compound & symmetry & system & theory & remark & result \\
\hline
CoMnB$_2$ & Pmn2$_1$, No. 31 & - & r2SCAN with spin–orbit coupling & - & orbital contribution to the Co magnetic moment with spins oriented along the c axis 0.025 μ_B \\
SrRh3Ge2 & Imma & - & DFT-r2SCAN & - & Rh 4d orbital occupancy per atom 8.5; band center ε_4d − E$_F$ of occupied Rh states -2.39 eV; Ge 4s orbital occupancy per atom 1.4; band center ε_4s − E$_F$ of occupied Ge states -9.38 eV; Ge 4p orbital occupancy per atom 2.8; band center ε_4p − E$_F$ of occupied Ge states -3.73 eV \\
HfInRbCl$_6$ & P$\bar{3}$1c, No. 163 & - & r2SCAN+rVV10 & - & size of the In NMR quadrupolar coupling C$_Q$ 54.7 MHz; highest NQR transition frequency for In 9.11 MHz; electric field gradient V$_{zz}$ at Hf 1.45 ×10²¹ V/m²; EFG asymmetry (Hf) 0.00; size of the Hf NMR quadrupolar coupling C$_Q$ 118 MHz; highest NQR transition frequency for Hf 25.4 MHz \\
Co$_2$ZrP$_2$ & P$\bar{3}$m1, No. 164 & - & vdW-DF3-opt2 & - & volume 14 Å³ per atom \\
PrN (100)/AlN (11$\bar{2}$0) junction & - & - & r2SCAN+rVV10 with HSE06 band edges & 4f levels left out & VBM of the film relative to the substrate 0.730 eV; CBM of the film relative to the substrate -4.50 eV \\
γ-Si$_3$N$_4$ & - & C-on-N substitution (C$_{N}$) & r2SCAN with HSE06 band edges & - & photoluminescence linewidth at 300 K for recombination of a conduction-band electron with the defect in charge state 0 0.70 eV \\
C$_5$H$_{10}$ & P2$_1$/c, No. 14 & - & r2SCAN+rVV10 & - & bulk/shear modulus ratio 1.53; longitudinal sound velocity v$_L$ 4.14 km s⁻¹; transverse acoustic velocity 2.44 km s⁻¹; Debye sound velocity v$_D$ 2.71 km s⁻¹; T$_{Debye}$ 417 K; minimum lattice thermal conductivity κ$_{min}$ 1.3 W/m-K \\
Sr2CaBiO6 & R-3 & - & DFT-r2SCAN & - & electric field gradient V$_{zz}$ at Sr 6.65 ×10²¹ V/m²; EFG asymmetry (Sr) 0.00; size of the Sr NMR quadrupolar coupling C$_Q$ 49.0 MHz; highest NQR transition frequency for Sr 8.17 MHz; electric field gradient V$_{zz}$ at Ca 1.78 ×10²¹ V/m²; EFG asymmetry (Ca) 0.00 \\
Ba$_2$B$_{10}$O$_{17}$ & P$\bar{1}$, No. 2 & holes in the valence band & HSE06 with spin–orbit coupling & The holes are so heavy that they may hop rather than move in bands, which the calculation assumes & Seebeck coefficient α for a doping density of 1e+18/cm³ at 600 K 755 μV/K; Seebeck coefficient α for a doping density of 1e+19/cm³ at 600 K 557 μV/K; Seebeck coefficient α for a doping density of 1e+20/cm³ at 600 K 359 μV/K; Seebeck coefficient α for a doping density of 1e+21/cm³ at 600 K 162 μV/K \\
CoCu$_2$Sr$_2$O$_2$Se$_2$ & I4/mmm, No. 139 & - & DFT-r2SCAN & - & ΔE$_f$ -1.5 eV/atom \\
Bi2FeTiO6 & P21/c & - & r2SCAN+U & - & modulus of the Fe atomic spin moment with SO coupling 3.44 μ_B \\
Sc3Mg6Ag & P21/m & - & DFT-r2SCAN & - & Bader partial charge averaged over Sc sites 0.81 e; Bader partial charge averaged over Mg sites -0.02 e; Bader partial charge averaged over Ag sites -2.32 e \\
MgBaTe$_2$ & Pnma, No. 62 & Li-on-Mg substitution (Li$_{Mg}$), in the growth regime where the defect forms most readily & r2SCAN+rVV10 with HSE06 band edges & further charges may be stable & charge-state 0 formation energy (E$_F$ at the VB maximum) 0.23 eV; charge-state -1 formation energy (E$_F$ at the VB maximum) 0.65 eV \\
ordered Rb$_{1.5}$Na$_{0.5}$AgAs & Pm, No. 6 & - & r2SCAN+rVV10 & - & conduction-band effective mass 0.33 m_e \\
NiNaSbO$_4$ & Imma, No. 74 & - & DFT-r2SCAN & the crystal is unstable & energy liberated by reaction with solid Al 5.54 eV per Al atom \\
Li2ZnBr4 & Pnma & - & DFT-r2SCAN & - & single-crystal elastic constant C44 9.9 GPa; single-crystal elastic constant C55 9.1 GPa; single-crystal elastic constant C66 9.9 GPa \\
Y$_2$O$_2$Te & I4/mmm, No. 139 & - & DFT-r2SCAN & - & electric field gradient V$_{zz}$ at Te -2.65 ×10²¹ V/m²; EFG asymmetry (Te) 0.00 \\
ZnTeO4 & P2/c & - & DFT-r2SCAN & - & magnetic moment per atom 0.0 Bohr magnetons per atom \\
SnCdK$_2$O$_4$ & C2, No. 5 & - & r2SCAN+rVV10 & - & theoretical band-gap energy 2.2 eV \\
BiAlO$_3$ & C2/m, No. 12 & - & DFT-PBEsol & - & lowest ω$_{opt}$(Γ) (< 0 if imaginary) 70.67 cm^-1 \\
Sc2Cu2Si3 & Cmcm & - & DFT-r2SCAN & - & optical dielectric constant (real part, 633 nm) 6.0; imaginary part of the dielectric function at 633 nm 23 \\
Ba$_2$PN$_3$ & P$\bar{1}$, No. 2 & - & DFT-r2SCAN & - & position of the strongest infrared absorption band 906 cm^-1; I$_{IR}$ of the strongest band 1735 km/mol; total infrared absorption intensity 6828 km/mol; highest polar LO phonon frequency 996 cm^-1 \\
C$_{16}$H$_{12}$CdN$_{10}$O$_6$ & P$\bar{1}$, No. 2 & - & r2SCAN+rVV10 & - & m$_h$ at 10° to [100] 5.5 m_e; effective mass of holes in a direction inclined at 4° to [01$\bar{1}$] 14 m_e \\
Si(001)/CoSi(001) heterointerface with As atoms occupying Si sites & - & incorporated dose: 0.67x10^14 at/cm2 & DFT-r2SCAN & a nearly equal site gives another shift; an idealized interface; this method failed its lab check & change in the conduction-band Schottky barrier with dopant segregation (doped − undoped) -0.08 eV \\
Fe3O4 & Cmcm & - & r2SCAN+U & - & hole effective mass along the b axis 5.9 m_e; a-axis hole effective mass 8.5 m_e; m$_h$* (∥ c) 26 m_e \\
NiEu$_2$H$_6$ & I4/mmm, No. 139 & - & DFT-r2SCAN & - & Bader partial charge averaged over Eu sites 1.50 e; Bader partial charge averaged over Ni sites 0.14 e; Bader partial charge averaged over H sites -0.53 e \\
AlPdSi & F$\bar{4}$3m, No. 216 & - & DFT-r2SCAN & - & shear modulus 33.6 GPa; tensile modulus 93.3 GPa; negative ratio of transverse to axial strain 0.39; density ρ 5.53 g cm⁻³; incompressibility K 141 GPa; elastic anisotropy (universal index) 0.66 \\
CuNiRuTa & Pmmm, No. 47 & (001) plane strained biaxially by -2.4%, remaining dimensions unchanged & PET-OMat-S (machine-learned potential) & without LO-TO splitting & top zone-centre optical mode 274 cm^-1 \\
NiPtRhOs & Pmmm, No. 47 & (010) biaxial strain, ε = +1.2% & MVS & - & DOS near E$_F$ (about ±0.2 eV) 1.459 states/eV per atom; average electron speed at the Fermi level 3.080 10⁵ m/s \\
Np2AmO6 & P-3m1 & - & r2SCAN+U & - & spontaneous magnetization 1.07 T; spin polarization at E$_F$ 100 % \\
Y3NiO6 & P21/c & - & r2SCAN+U & - & density ρ 5.60 g cm⁻³; energy relative to competing phases 87 meV per atom \\
NiCuIO$_6$ & P4$_2$nm, No. 102 & - & DFT-r2SCAN & - & partial DOS of Cu 3d states at E$_F$ per eV and Cu atom 0.034; partial DOS of Ni 3d states at E$_F$ per eV and Ni atom 0.13; partial DOS of I 5p states at E$_F$ per eV and I atom 0.003; partial DOS of O 2p states at E$_F$ per eV and O atom 0.030 \\